NbAs2(20-1) deposited on GeSb2Te4(0001) / r2SCAN+rVV10 (remark: this method failed a lab check: work of separation) / work of separation 0.43 J/m²
ZrSi2(001) deposited on TeO3(11-20) / r2SCAN+rVV10 (remark: this method failed a lab check: work of separation) / work of separation 4.72 J/m²
ScAlN2(100) [wurtzite (11-20)] deposited on AgCu2PS4(110) / r2SCAN+rVV10 / work of separation 1.14 J/m² / shortest distance across 1.84 Å / interface dipole -1.59 eV
F-43m ZnTe(110) on R-3m NaTmS2(10-14) / r2SCAN+rVV10 / work of separation 0.277 J/m² / shortest distance across 2.41 Å / interface dipole 0.619 eV
fcc Co(111) deposited on rhombohedral MoS2(0001) / r2SCAN+rVV10 (remark: this method failed a lab check: work of separation) / work of separation 1.16 J/m²
Pt2Si3(0001) deposited on Mg(0001) / r2SCAN+rVV10 / work of separation 2.21 J/m² / shortest distance across 2.59 Å / contact potential 0.83 eV
TmAu(100) deposited on IrP3(100) / r2SCAN+rVV10 (remark: this method failed a lab check: work of separation) / work of separation 3.83 J/m²
P63/mmc Mg(10-11) on Fddd BaAu2P4(011) / r2SCAN+rVV10 (remark: this method failed a lab check: work of separation) / work of separation 1.64 J/m²
hexagonal C(0001) deposited on MoB(001) / r2SCAN+rVV10 / work of separation 0.43 J/m² / shortest distance across 3.51 Å / contact potential -0.24 eV
InGaP2(100) [zincblende (110)] deposited on MoO3(100) / r2SCAN+rVV10 / work of separation 0.463 J/m² / shortest distance across 2.29 Å / interface dipole -1.48 eV
InP(111)B deposited on Bi2Te2S(0001) / r2SCAN+rVV10 / work of separation 0.37 J/m² / shortest distance across 3.28 Å
V3Sb(110) deposited on NdCd(110) / r2SCAN+rVV10 / work of separation 2.83 J/m² / shortest distance across 2.64 Å / contact potential 0.323 eV
Cu2ZnGeSe4(001) deposited on Si(110), fit 2 / r2SCAN+rVV10 / work of separation 1.02 J/m² / shortest distance across 2.34 Å / interface dipole -0.389 eV
I41/amd YSi2(001) on C2/c Cu6Sn5(001) / r2SCAN+rVV10 / work of separation 1.99 J/m² / shortest distance across 2.28 Å / contact potential 0.09 eV
RbNdS2(0001) deposited on MgI2(0001) / r2SCAN+rVV10 / work of separation 0.150 J/m² / shortest distance across 3.87 Å / interface dipole -0.498 eV
Immm Li2PdO2(001) on P21/c ZrO2(11-1) / r2SCAN+rVV10 / work of separation 1.48 J/m² / shortest distance across 1.86 Å / interface dipole -1.45 eV
MoSe2(0001) deposited on Bi2MoO6(100) / r2SCAN+rVV10 / work of separation 0.347 J/m² / shortest distance across 2.98 Å / interface dipole -0.375 eV
Pnma PbCl2(100) on Fd-3m Ge(100) / r2SCAN+rVV10 / work of separation 0.693 J/m² / shortest distance across 2.27 Å / interface dipole 1.12 eV
bilayer of InGeTe / r2SCAN+rVV10 (remark: this method failed a lab check: work of separation) / work of separation 0.254 J/m²
Pd(111)/W-ended WC(0001) (tungsten carbide structure) interface / r2SCAN+rVV10 / work of separation 5.12 J/m² / work of adhesion (at most twice the metal's surface energy) 3.78 J/m² / contact angle 0 degrees / spacing 2.22 Å
AlGaN2(010) [wurtzite (10-10)] deposited on HfGeO4(001) / r2SCAN+rVV10 / work of separation 1.02 J/m² / shortest distance across 1.91 Å / interface dipole -0.211 eV
Pm-3m Sr3BiN(100) on I41/a SrZnF4(001) / r2SCAN+rVV10 / work of separation 1.21 J/m² / shortest distance across 1.86 Å / interface dipole -0.674 eV
Cmcm HfGe2(010) on Fm-3m CdO(100) / r2SCAN+rVV10 (remark: this method failed a lab check: work of separation) / work of separation 2.65 J/m²
NiAl(110)/MoSi-ended Mo3Si(001) (A15 structure) interface / r2SCAN+rVV10 / work of separation 3.51 J/m² / work of adhesion (at most twice the metal's surface energy) 3.51 J/m² / contact angle 41 degrees / spacing 2.00 Å